Pb₂Ge₃Si₃ (Amm2); SevenNet-0 (machine-learned potential) (remark: doubtful: it relaxed to a cell whose proportions differ from the given one's by over 8%); unit cell volume: 433.8 Å³; number of formula units Z: 2
KBa₄Sb₃O (I4/mcm); PBE; unit cell volume: 1336 Å³; number of formula units Z: 4; volume per atom: 37.10 Å³
Gd₂Ni₈SnGe (Immm); PBEsol; unit cell volume: 342.0 Å³; number of formula units Z: 2; volume per atom: 14.25 Å³
L12-ordered Fe₃Pt; PBEsol; unit cell volume: 49.52 Å³; number of formula units Z: 1
cubic ZnS; PBEsol; unit cell volume (Z = 4): 153.7 Å³; volume per atom: 19.21 Å³
Ag₂HgI₄ (P4̄2m); PET-OMAD-S (machine-learned potential); unit cell volume: 255.4 Å³; number of formula units Z: 1
ScGa2AlO6 (R3); PBEsol; unit cell volume (hexagonal axes, 30 atoms): 295.6 Å³
Ca₂Lu₂Si₂O (I4/mmm); r²SCAN; unit cell volume (14 atoms): 311.5 Å³; volume per atom: 22.25 Å³
LaNi₅Ge₃ (Cmcm); r²SCAN; unit cell volume: 534.6 Å³; number of formula units Z: 4; volume per atom: 14.85 Å³
Sr₂SeH₂ (P3̄m1); optB88-vdW; unit cell volume (Z = 1): 112.8 Å³
Bi₄Ta₂O₁₁ (P1̄); HSE06; unit cell volume (34 atoms): 498.4 Å³
β-WB (Cmcm); r²SCAN; unit cell volume (8 atoms): 83.00 Å³; volume per atom: 10.37 Å³
Y3AlN (Pm-3m); r²SCAN; unit cell volume: 108.5 Å³; number of atoms in the cell: 5
Li2Si2O5 (P1); r²SCAN; unit cell volume: 218.5 Å³; number of formula units Z: 2
LaSeF (P6̄m2); r²SCAN; unit cell volume: 64.21 Å³; number of atoms in the cell: 3
GeSi₃C₃Sn (P3m1); PBE; unit cell volume: 114.5 Å³; number of atoms in the cell: 8; volume per atom: 14.31 Å³
Cu3SbS4 (P-43m); HSE06; unit cell volume (8 atoms): 157.3 Å³
Zr4Ta4Si3Ge (Amm2); PBEsol (remark: doubtful: it relaxed to a cell whose proportions differ from the given one's by over 8%); unit cell volume: 428.6 Å³; number of formula units Z: 2
Sc2AsN (P4/mmm); HSE06; unit cell volume (4 atoms): 64.46 Å³
NaLaMn₂O₆ (R32); r²SCAN+U; unit cell volume (hexagonal axes, Z = 3): 317.4 Å³
ZrSnGe2Se6 (P312); r²SCAN+rVV10; unit cell volume: 267.4 Å³; number of formula units Z: 1; volume per atom: 26.74 Å³
Hf₂FeCoNi₅ (P1̄); MACE-MPA-0 (machine-learned potential); unit cell volume: 117.0 Å³; number of formula units Z: 1
AlZr2SiTe2 (P-4m2); r²SCAN; unit cell volume: 139.3 Å³; number of formula units Z: 1
CeMnGe (P4/nmm); r²SCAN; unit cell volume (6 atoms): 131.4 Å³
AgCuAu₂Sn₂ (Cmcm); r²SCAN; unit cell volume (24 atoms): 461.2 Å³
Co₂Ni₃Ru (P4/mmm); PBEsol; unit cell volume (6 atoms): 65.86 Å³; volume per atom: 10.98 Å³
Au₃O (P3̄1m); HSE06; unit cell volume: 125.6 Å³; number of atoms in the cell: 8
Lu₂IrNi₃ (R3̄m); vdW-DF-cx; unit cell volume (hexagonal axes, Z = 3): 269.1 Å³
skutterudite Ge₃Ir₂Se₃; r²SCAN; unit cell volume (hexagonal axes, Z = 12): 1915 Å³
Rh2ZnB (P21/m); PBEsol; unit cell volume: 93.32 Å³; number of formula units Z: 2; volume per atom: 11.67 Å³
Ca₂BiSb₂ (Immm); HISS; unit cell volume: 304.3 Å³; number of atoms in the cell: 10
Mg₂Pd₆B (P3̄m1); r²SCAN; unit cell volume (Z = 1): 131.2 Å³